First-principles data

compound, symmetry, functional, remark, magnetic moment [μB/formula unit]
Mn4Fe4CO, Pmmm, PBEsol, another spin order may be lower, 18.48
Mg3BeGa8Te16, P-4, r2SCAN, -, 0.00
BeZnSi, F-43m, r2SCAN, -, 0.00
MoCr3O8, Pm, r2SCAN+rVV10, another spin order may be lower, 7.47
AgCr2Se3Br, Ima2, r2SCAN, -, 6.00
Mg3Sn, I4/mmm, PBE, -, 0.00
FeVF6, Fm-3m, LDA, "not the ground state; doubtful: the cells may be in different spin or electronic states, so their differences needn't come from the stated change", 5.83
LuCoGeH, P4/nmm, r2SCAN, -, 0.00